Computed values

crystal & space group & system & theory & C_V(298 K) from r2SCAN harmonic phonons [J/(mol K)] & measured \\
\hline
chalcopyrite ZnGeP2 & I-42d & element: Ge & r2SCAN+rVV10, harmonic, at constant volume & 86.8 & heat capacity 78.4 J/(mol K) (single crystal) \\
Li2BaSn & Fm-3m & - & r2SCAN, harmonic, at constant volume & 93.6 & - \\
vacancy-ordered double perovskite Cs2TeI6 & - & - & r2SCAN+rVV10, harmonic, at constant volume & 222.3 & - \\
rhombohedral ordered Mg0.8Hg0.2O & R-3m & - & r2SCAN, harmonic, at constant volume & 38.0 & - \\
cubic Ir3ScB & Pm-3m & - & r2SCAN, harmonic, at constant volume & 106.0 & - \\
CuNbBr6 & R-3 & - & r2SCAN+D4, harmonic, at constant volume & 193.6 & - \\
rhombohedral ordered PbBr0.5Cl1.5 & R3m & - & r2SCAN+rVV10, harmonic, at constant volume & 72.9 & - \\
tetragonal NiCaN & P42/mmc & at: X & r2SCAN, harmonic, at constant volume & 60.0 & - \\
tetragonal LiKTe & P4/nmm & - & r2SCAN, harmonic, at constant volume & 70.5 & - \\
rhombohedral Mo2ZnLi2N4 & R-3m & - & r2SCAN, harmonic, at constant volume & 153.0 & - \\
cubic OsTaSb & F-43m & element: Sb & r2SCAN, harmonic, at constant volume & 71.1 & - \\
monoclinic Be2La2O5 & C2/c & - & r2SCAN, harmonic, at constant volume & 160.2 & - \\
antifluorite Be2C & - & - & r2SCAN+rVV10, harmonic, at constant volume & 37.5 & heat capacity 41.97 J/(mol K) (CaF2 type) \\
orthorhombic Be2NiCo2B & Cmcm & element: Ni & r2SCAN, harmonic, at constant volume & 114.0 & - \\
LaYCF & P-3m1 & - & r2SCAN+rVV10, harmonic, at constant volume & 87.6 & - \\
tetragonal TaLiH4 & I41/amd & element: H & r2SCAN, harmonic, at constant volume & 60.0 & - \\
cubic Sb2S3 & I-43d & - & r2SCAN, harmonic, at constant volume & 115.5 & Sb2S3 (Pnma): heat capacity 28.62 cal/(mol K) (298 K) \\
hexagonal CsV3O12SeTe & P63 & - & r2SCAN, harmonic, at constant volume & 331 & - \\
rhombohedral Pt4Sr4GeP3 & R3 & - & r2SCAN, harmonic, at constant volume & 281 & - \\
triclinic Ta2AlLi7O10 & P-1 & - & r2SCAN, harmonic, at constant volume & 364 & - \\
monoclinic TiO3H2 & Cm & - & r2SCAN+rVV10, harmonic, at constant volume & 85.8 & - \\
Rh2Be & I4/mmm & - & r2SCAN, harmonic, at constant volume & 64.8 & - \\
Sc2RhAl3 & R-3m & - & r2SCAN, harmonic, at constant volume & 135.0 & - \\
orthorhombic BiBaRb & Pnma & element: Ba & r2SCAN, harmonic, at constant volume & 74.1 & - \\